HSE06 with spin–orbit coupling gives holes in NaTi2(PO4)3 (space group R-3c) a (S²σ/τ)_max at T = 300 K of 6.8 ×10¹⁰ W/(m K² s), a (S²σ/τ)_max at T = 600 K of 13 ×10¹⁰ W/(m K² s) and a (S²σ/τ)_max at T = 900 K of 15 ×10¹⁰ W/(m K² s).

r2SCAN with spin–orbit coupling gives free carriers (electrons) in PSY (space group Pnma, orthorhombic) (remark: The undoped crystal's own electrons and holes change the coefficient by 10 μV/K or more up to 10¹⁸ per cm³ at 600 K and up to 10¹⁹ at 900 K, and the second set's often at heavier doping and lower temperature too. Those values hang on the gap, and on giving electrons and holes the same relaxation time. r2SCAN usually makes a gap too narrow. HSE06 gives these bands a gap of 0.89 eV) a maximum power factor per unit relaxation time (PF/τ) for Seebeck magnitudes ≥ 100 μV/K at 900 K of 31 ×10¹⁰ W/(m K² s).

r2SCAN with spin–orbit coupling predicts that electrons in Cs3CdCl5 (space group I4/mcm) has a (S²σ/τ)_max at T = 300 K of 3.0 ×10¹⁰ W/(m K² s), a (S²σ/τ)_max at T = 600 K of 7.8 ×10¹⁰ W/(m K² s) and a (S²σ/τ)_max at T = 900 K of 12 ×10¹⁰ W/(m K² s).

HSE06 with spin–orbit coupling gives electrons in Zn3Al2SeS5 (space group R3) a maximum power factor per unit relaxation time (PF/τ) for Seebeck magnitudes ≥ 100 μV/K at 300 K of 1.9 ×10¹⁰ W/(m K² s) and a maximum power factor per unit relaxation time (PF/τ) for Seebeck magnitudes ≥ 100 μV/K at 600 K of 6.0 ×10¹⁰ W/(m K² s).

HSE06 with spin–orbit coupling gives free carriers (electrons) in As$_{4}$Ca$_{3}$P$_{2}$Sr$_{3}$ (space group P-62m, hexagonal) a maximum power factor per unit relaxation time (PF/τ) for Seebeck magnitudes ≥ 100 μV/K at 300 K of 8.8 ×10¹⁰ W/(m K² s), a maximum power factor per unit relaxation time (PF/τ) for Seebeck magnitudes ≥ 100 μV/K at 600 K of 32 ×10¹⁰ W/(m K² s) and a maximum power factor per unit relaxation time (PF/τ) for Seebeck magnitudes ≥ 100 μV/K at 900 K of 73 ×10¹⁰ W/(m K² s).

r2SCAN with spin–orbit coupling predicts that free carriers (electrons) in BaMg$_{2}$O$_{7}$Si$_{2}$ (space group C2/c, monoclinic) has a (S²σ/τ)_max at T = 300 K of 2.7 ×10¹⁰ W/(m K² s), a (S²σ/τ)_max at T = 600 K of 7.7 ×10¹⁰ W/(m K² s) and a (S²σ/τ)_max at T = 900 K of 14 ×10¹⁰ W/(m K² s).

HSE06 with spin–orbit coupling predicts that hole transport in AsBi$_{3}$S$_{6}$ (space group P2$_{1}$/m, monoclinic) has a (S²σ/τ)_max at T = 300 K of 10 ×10¹⁰ W/(m K² s), a (S²σ/τ)_max at T = 600 K of 15 ×10¹⁰ W/(m K² s) and a (S²σ/τ)_max at T = 900 K of 19 ×10¹⁰ W/(m K² s).

HSE06 with spin–orbit coupling predicts that free carriers (electrons) in Ba$_{2}$BiInS$_{5}$ (space group Cmc2$_{1}$, orthorhombic) has a (S²σ/τ)_max at T = 300 K of 9.9 ×10¹⁰ W/(m K² s), a (S²σ/τ)_max at T = 600 K of 19 ×10¹⁰ W/(m K² s) and a (S²σ/τ)_max at T = 900 K of 26 ×10¹⁰ W/(m K² s).

HSE06 with spin–orbit coupling predicts that hole transport in beta-BaP$_{2}$Zn$_{2}$ has a (S²σ/τ)_max at T = 300 K of 8.6 ×10¹⁰ W/(m K² s), a (S²σ/τ)_max at T = 600 K of 34 ×10¹⁰ W/(m K² s) and a (S²σ/τ)_max at T = 900 K of 66 ×10¹⁰ W/(m K² s).

HSE06 with spin–orbit coupling gives holes in Sr2PdO3 (space group Immm) a (S²σ/τ)_max at T = 300 K of 29 ×10¹⁰ W/(m K² s), a (S²σ/τ)_max at T = 600 K of 53 ×10¹⁰ W/(m K² s) and a (S²σ/τ)_max at T = 900 K of 67 ×10¹⁰ W/(m K² s).

r2SCAN with spin–orbit coupling gives hole transport in Ag$_{2}$CdS$_{4}$Sn (space group Pmn2$_{1}$, orthorhombic) (remark: The undoped crystal's own electrons and holes change the coefficient by 10 μV/K or more up to 10¹⁹ per cm³ at 900 K, and the second set's often at heavier doping and lower temperature too. Those values hang on the gap, and on giving electrons and holes the same relaxation time. r2SCAN usually makes a gap too narrow. HSE06 gives these bands a gap of 1.41 eV) a maximum power factor per unit relaxation time (PF/τ) for Seebeck magnitudes ≥ 100 μV/K at 300 K of 5.4 ×10¹⁰ W/(m K² s).

r2SCAN with spin–orbit coupling gives free carriers (electrons) in AlCo$_{2}$SbTa$_{2}$ (space group I-42d, tetragonal) (remark: The undoped crystal's own electrons and holes change the coefficient by 10 μV/K or more up to 10¹⁸ per cm³ at 900 K, and the second set's often at heavier doping and lower temperature too. Those values hang on the gap, and on giving electrons and holes the same relaxation time. HSE06 gives these bands a gap of 1.31 eV) a (S²σ/τ)_max at T = 300 K of 12 ×10¹⁰ W/(m K² s), a (S²σ/τ)_max at T = 600 K of 35 ×10¹⁰ W/(m K² s) and a (S²σ/τ)_max at T = 900 K of 62 ×10¹⁰ W/(m K² s).

HSE06 with spin–orbit coupling predicts that hole transport in Ag$_{3}$Te$_{3}$Y (space group R-3, rhombohedral) has a maximum power factor per unit relaxation time (PF/τ) for Seebeck magnitudes ≥ 100 μV/K at 300 K of 2.0 ×10¹⁰ W/(m K² s).

HSE06 with spin–orbit coupling predicts that free carriers (electrons) in Ba$_{2}$Nb$_{2}$O$_{7}$ (space group Cmc2$_{1}$, orthorhombic) has a (S²σ/τ)_max at T = 300 K of 5.4 ×10¹⁰ W/(m K² s), a (S²σ/τ)_max at T = 600 K of 15 ×10¹⁰ W/(m K² s) and a (S²σ/τ)_max at T = 900 K of 23 ×10¹⁰ W/(m K² s).

HSE06 with spin–orbit coupling gives free carriers (electrons) in CaP$_{7}$ (space group P2$_{1}$/c, monoclinic) a (S²σ/τ)_max at T = 300 K of 6.5 ×10¹⁰ W/(m K² s), a (S²σ/τ)_max at T = 600 K of 16 ×10¹⁰ W/(m K² s) and a (S²σ/τ)_max at T = 900 K of 24 ×10¹⁰ W/(m K² s).

r2SCAN with spin–orbit coupling gives hole transport in O$_{12}$Ti$_{3}$Y$_{4}$ (space group P-1, triclinic) a (S²σ/τ)_max at T = 300 K of 5.6 ×10¹⁰ W/(m K² s), a (S²σ/τ)_max at T = 600 K of 7.2 ×10¹⁰ W/(m K² s) and a (S²σ/τ)_max at T = 900 K of 7.0 ×10¹⁰ W/(m K² s).